Simulation summary

- orthorhombic Zn2Cd2MgSe5 (Imm2, no. 44): r2SCAN meta-GGA volume of the unit cell 515.6 Å³, number of formula units Z 2
- Au2ZnGa2 (P-3m1): r2SCAN meta-GGA volume of the unit cell 89.41 Å³, number of formula units Z 1, volume per atom 17.88 Å³
- tetragonal BeLiAs (P4/nmm, no. 129): r²SCAN+D3(BJ) volume of the unit cell 84.86 Å³, number of atoms in the cell 6
- B1 RbI: DFT-LDA volume of the unit cell 358.8 Å³, number of formula units Z 4, volume per atom 44.85 Å³
- cubic Fe3Ge (Pm-3m, no. 221): HSE06 hybrid DFT volume of the unit cell 51.21 Å³, number of atoms in the cell 4
- monoclinic CaP2 (P21/m, no. 11): DFT (PBEsol) volume of the unit cell (Z = 2) 116.7 Å³
- tetragonal ZnCuAgSiSe4 (I-4, no. 82): r²SCAN+D4 volume of the unit cell 357.4 Å³, number of atoms in the cell 16
- orthorhombic Ga2Zn4Y (Cmmm, no. 65): r2SCAN meta-GGA volume of the unit cell (14 atoms) 236.3 Å³